RhPd (P-6m2)
functional: DFT-HSE06
remark: doubtful: a missing or small moment may come from starting with too little spin, or none
conventional cell volume: 28.67 Å³
number of formula units Z: 1

zirconium(IV) nitride (R-3m, No. 166)
functional: AM05
conventional cell volume (hexagonal axes): 252.7 Å³
number of atoms in the cell: 21
volume per atom: 12.03 Å³

ordered HgSe₀.₅Te₀.₅ (P-4m2, No. 115)
functional: PBE+U
conventional cell volume: 135.3 Å³
number of atoms in the cell: 4

HfTaSnSe6 (P3m1)
functional: r2SCAN+D3(BJ)
conventional cell volume (Z = 1): 220.3 Å³

MgNiGa4 (Cmcm)
functional: DFT-r2SCAN
conventional cell volume: 385.2 Å³
number of formula units Z: 4
volume per atom: 16.05 Å³

Pb3Se4 (Pbam)
functional: PET-MAD-S 1.6 (machine-learned potential)
conventional cell volume: 428.7 Å³
number of formula units Z: 2

TlYS₂ (R-3m, No. 166)
functional: DFT-PBE
conventional cell volume (hexagonal axes): 318.2 Å³
number of atoms in the cell: 12
volume per atom: 26.51 Å³

Ca₃Hg₂P₄ (C2/m, No. 12)
functional: DFT-PBEsol
conventional cell volume: 385.6 Å³
number of atoms in the cell: 18